r2SCAN+rVV10 predicts that the indium protactinium bromide In2PaBr6 (P2_1/c) has a constant-volume specific heat capacity at 298 K of 0.235 kJ/(kg K).
r²SCAN predicts that the lanthanum arsenide LaAs2 (P2_1/c) has a net spin moment of 0.00 Bohr magnetons per atom.
r2SCAN+rVV10 predicts that the yttrium bromide Y2Br3 (C2/m) has an energy above the convex hull of 0.0 meV/atom, a cohesive energy (E_coh) of 4.39 eV atom⁻¹ and a ρ_calc of 4.70 g cm⁻³.
r2SCAN with HSE06 band edges gives N on O's site in InO (I4/mmm) (in the growth that favours it most) (remark: further charges may be stable) a defect formation energy at the valence band maximum (q = +3) of 3.40 eV, a defect formation energy at the valence band maximum (q = +2) of 2.92 eV, a defect formation energy at the valence band maximum (q = +1) of 3.60 eV, a defect formation energy at the valence band maximum (q = 0) of 2.74 eV and a defect formation energy at the valence band maximum (q = -1) of 3.21 eV.
r²SCAN predicts that intermetallic FeNi14Al (Amm2) has a worst-axis ρ_0λ of 13.1 ×10⁻¹⁶ Ω m² and a transport spin polarization of 65 %.
r2SCAN+U+rVV10 predicts that CuAsF5 (C2/c) has a magnitude of the As quadrupole coupling constant of 195 MHz and a max. NQR freq. (As) of 97.9 MHz.
r²SCAN gives NaH2F3 (Pnma) a Na-site V_zz of 0.27 ×10²¹ V/m², a η of the EFG at Na of 0.99, a magnitude of the Na quadrupole coupling constant of 0.670 MHz and a max. NQR freq. (Na) of 0.386 MHz.
r²SCAN predicts that ordered PdIn0.5Al0.5 (P4/mmm) has a Pd 4d partial density of states at the Fermi level per eV per Pd atom of 0.20, an In 5s partial density of states at the Fermi level per eV per In atom of 0.071, an In 5p partial density of states at the Fermi level per eV per In atom of 0.34 and an Al 3p partial density of states at the Fermi level per eV per Al atom of 0.27.
r²SCAN predicts that intermetallic Ti4Ni3Cu (P2) has a Ti 3d partial density of states at the Fermi level per eV per Ti atom of 1.01, a Ni 3d partial density of states at the Fermi level per eV per Ni atom of 0.49 and a Cu 3d partial density of states at the Fermi level per eV per Cu atom of 0.14.
optB86b-vdW predicts that 1T-TaTe2 (P-3m1) has an average DOS within approximately ±0.4 eV of the Fermi level of 0.565 states/eV per atom.
r²SCAN predicts that TiCoIrIn (F-43m) has an unscreened Drude ħω_p of 3.17 eV, a lowest volume plasmon energy E_p of 14.32 eV, a solar absorptance of an opaque sample of 50 %, a luminous transmittance T_lum for a 10 nm thin film of 17 % and a ⟨ε_2^inter⟩ (800–2500 nm) of 18.
rVV10 gives Sn2PtS3Se3 (P3m1) a K_0 of 41 GPa.